Computed values

r2SCAN gives the (112) face of PrGeSi (Imma) a surface energy σ of 0.70 J m⁻².
r2SCAN gives RbK2(CO3)2 (R-3m) a Curie point of 34 K.
r²SCAN+U predicts that Co3Sb(PO4)4 (Pm) has a maximum local spin magnetic moment μ_spin within a sphere of 2.97 Bohr magnetons.
r2SCAN gives KAgAlF6 (C2) a Curie–Weiss θ of 1.5 K.
r2SCAN predicts that YAg3Pd4O12 (Im-3) has an imaginary part of the interband dielectric function at 3 eV of 11 and an imaginary part of the interband dielectric function at 5 eV of 3.3.
r²SCAN+rVV10 predicts that Ge–Sb–Te glass (26 at.% Ge, 43 at.% Sb and 31 at.% Te) (remark: a learned potential made the glass; its conductivities tend to be high) has a κ_min (Cahill-Pohl, 300 K) of 0.30 W/mK, a high-temperature amorphous limit of thermal conductivity (Cahill–Pohl) of 0.30 W/mK, a P-wave velocity VP of 2.58 km s⁻¹ and a transverse sound velocity vt of 1.42 km s⁻¹.
LAK gives CrMn2Ni (P4/mmm) ([100] axis strained uniaxially by -0.75%) a net magnetic moment μ of 2.41 μB per atom.
r2SCAN gives Cd2NbSbO7 (Ima2) (remark: no self-trapped carrier was found) a stabilization energy due to electron self-trapping of 0.00 eV.
r²SCAN + spin-orbit coupling predicts that Zn2OS (I-42d) has an intrinsic Saa(900 K) of -809 uV/K and a c-axis Seebeck coefficient αc (undoped, T = 900 K) of -724 uV/K.
r2SCAN predicts that MgNiFe4O8 (C2/m) has a site-averaged Ni spin moment (incl. induced contributions) of 1.84 Bohr magnetons.
r2SCAN predicts that Cu3Ag (P2_1/m) has a Cu 3d PDOS at EF (states/eV/Cu atom) of 0.092 and an Ag 4d PDOS at EF (states/eV/Ag atom) of 0.047.
LDA predicts that Pb2Zn3S5 (R3m) (pressure: 3 GPa) has a CBM effective mass of 0.80 mₑ.
r2SCAN gives ZrTi3C2Sb2 (P3m1) an imaginary part of the interband dielectric function at 0.5 eV of 46, an imaginary part of the interband dielectric function at 0.75 eV of 36, an imaginary part of the interband dielectric function at 1 eV of 32, an imaginary part of the interband dielectric function at 1.25 eV of 30, an imaginary part of the interband dielectric function at 1.5 eV of 23 and an imaginary part of the interband dielectric function at 2 eV of 19.
r²SCAN+rVV10 gives C12H14Br2CdN2 (P2_1/c) a computed band gap of 3.38 eV.
r2SCAN predicts that Pt3Ge2Si2 (C2/m) has a real part of the dielectric function at 633 nm of 2.1 and an imaginary relative permittivity (2nk) at 633 nm of 22.
r²SCAN+rVV10 gives SrLaAuTe3 (Pnma) a dNN(Au–Te) of 2.74 Å, a dNN(La–Te) of 3.21 Å and a dNN(Sr–Te) of 3.37 Å.